NdP [Fm-3m], (110) surface, ending in half a plane of NdP over NdP | r²SCAN | scalar surface stress ½ Tr f (positive if tensile) 0.4 N/m
BaSb$_2$(001) surface [P2$_1$/m, #11], outermost layer Sb, subsurface Ba | r2SCAN+rVV10 | scalar surface stress ½ Tr f (positive if tensile) -1.8 N/m
ThAu2Ge2 [I4/mmm], (001) surface, ending in half a plane of Au over Ge | r²SCAN | scalar surface stress ½ Tr f (positive if tensile) 1.0 N/m
HoZrSb(103) surface [I4/mmm, #139], outermost layer a half layer of Zr, subsurface Sb | r2SCAN+rVV10 | scalar surface stress ½ Tr f (positive if tensile) 1.1 N/m
MnSn$_4$Te$_5$(100) surface [I4, #79], outermost layer Te, subsurface Sn | r2SCAN+rVV10 | scalar surface stress ½ Tr f (positive if tensile) 0.1 N/m
LaPtSn$_3$(010) surface [Cmmm, #65], outermost layer 2 Sn, subsurface Pt | r²SCAN | scalar surface stress ½ Tr f (positive if tensile) 2.7 N/m
V2Te9 [C2/c], (11-1) surface, ending in Te over Te and Te | r2SCAN+rVV10 | scalar surface stress ½ Tr f (positive if tensile) 0.2 N/m
Ca$_3$Pt$_4$Si$_4$(011) surface [Immm, #71], outermost layer a half layer of Ca, subsurface Ca and Pt | r²SCAN | scalar surface stress ½ Tr f (positive if tensile) 1.0 N/m
Co$_{21}$Ge$_2$B$_6$(100) surface [Fm-3m, #225], outermost layer a half layer of Ge, subsurface B | r²SCAN | scalar surface stress ½ Tr f (positive if tensile) 1.1 N/m